Computed values

Within r²SCAN, TiV₂Ir (F-43m, No. 216) is found to have a states at Fermi level with spin-orbit coupling of 0.58 per eV per atom and a cohesive energy with spin-orbit coupling of 5.65 eV/atom.
Within r²SCAN, ThCoAs (P-3m1, No. 164) is found to have a states at Fermi level with spin-orbit coupling of 0.61 per eV per atom.
MnRhIrAl (F-43m, No. 216) was studied in r²SCAN, where its states at Fermi level with spin-orbit coupling equals 0.45 per eV per atom and its cohesive energy with spin-orbit coupling equals 5.41 eV/atom.
PdAg₆Au (P-6m2, No. 187) was studied in r²SCAN, where its states at Fermi level with spin-orbit coupling equals 0.24 per eV per atom.